DFT results

compound, symmetry, theory, result
Cu2SiO4, I-42d, r²SCAN+U, cell volume V 313.0 Å³; number of atoms in the cell 28; volume per atom 11.18 Å³
Nb4SiS8, F-43m, r²SCAN+rVV10, cell volume V (Z = 4) 978.6 Å³; volume per atom 18.82 Å³
InBAl3Sb5, Imm2, PBEsol, cell volume V 554.4 Å³; number of formula units Z 2
cubic Na2WO4, -, PBEsol, cell volume V 759.9 Å³; number of formula units Z 8
CdGa2SnAs4, I-42m, r²SCAN+rVV10, cell volume V 401.8 Å³; number of atoms in the cell 16
Cu2Au3Sb, Cmmm, HSE12s, cell volume V 204.4 Å³; number of atoms in the cell 12
Heusler TiNi2Al, -, BLYP, cell volume V (16 atoms) 211.3 Å³
columbite-type ZnV2O6, -, r2SCAN, cell volume V (Z = 4) 361.1 Å³